r2SCAN+rVV10 predicts that LuSCl in Pmmn has a volume per atom of 25.1 Å³ per atom.